DFT results

Task: estimate the r²SCAN result for Y2Ga3Si [No. 25].
Answer: ε″ (interband, 0.5 eV) 15, ε″ (interband, 0.75 eV) 8.1, ε″ (interband, 1 eV) 8.2, ε″ (interband, 1.25 eV) 12, ε″ (interband, 1.5 eV) 19 and ε″ (interband, 2 eV) 32

Q: What does r²SCAN give for Ca5AgGa4 [No. 123]?
A: The ε″ (interband, 3 eV) is 6.9 and the ε″ (interband, 5 eV) is 4.1.

Q: What does r²SCAN give for Y2Pd2Ge3 [Cmcm]?
A: The ε″ (interband, 0.5 eV) is 35, the ε″ (interband, 0.75 eV) is 21, the ε″ (interband, 1 eV) is 23, the ε″ (interband, 1.25 eV) is 24, the ε″ (interband, 1.5 eV) is 21 and the ε″ (interband, 2 eV) is 18.

Q: What does r²SCAN give for Ag2AsS3 [No. 44]?
A: The ε″ (interband, 0.5 eV) is 5.7, the ε″ (interband, 0.75 eV) is 6.1, the ε″ (interband, 1 eV) is 3.3, the ε″ (interband, 1.25 eV) is 2.2, the ε″ (interband, 1.5 eV) is 1.9 and the ε″ (interband, 2 eV) is 2.3.

Task: estimate the r²SCAN result for BaSrSnGe [No. 38].
Answer: ε″ (interband, 3 eV) 16 and ε″ (interband, 5 eV) 5.4

Q: What does r²SCAN give for PdCuZn [I4mm]?
A: The ε″ (interband, 3 eV) is 6.8 and the ε″ (interband, 5 eV) is 7.3.

Q: What does r²SCAN give for MgTiPt [No. 164]?
A: The ε″ (interband, 3 eV) is 9.1 and the ε″ (interband, 5 eV) is 11.

Q: What does r²SCAN give for CaAu2Ga [No. 194]?
A: The ε″ (interband, 3 eV) is 7.3 and the ε″ (interband, 5 eV) is 5.7.

Task: estimate the r²SCAN result for Ag2AuZn5 [No. 139].
Answer: ε″ (interband, 3 eV) 11 and ε″ (interband, 5 eV) 2.7

Task: estimate the r²SCAN result for RhPd3Ge2 [No. 26].
Answer: ε″ (interband, 0.5 eV) 63, ε″ (interband, 0.75 eV) 38, ε″ (interband, 1 eV) 33, ε″ (interband, 1.25 eV) 32, ε″ (interband, 1.5 eV) 27 and ε″ (interband, 2 eV) 21

Q: What does r²SCAN+rVV10 give for BiHgN [No. 12]?
A: The ε″ (interband, 0.5 eV) is 26, the ε″ (interband, 0.75 eV) is 6.2, the ε″ (interband, 1 eV) is 4.3, the ε″ (interband, 1.25 eV) is 7.7, the ε″ (interband, 1.5 eV) is 8.2 and the ε″ (interband, 2 eV) is 16.

Task: estimate the r²SCAN result for Hf2Rh3Zn [No. 164].
Answer: ε″ (interband, 3 eV) 13 and ε″ (interband, 5 eV) 14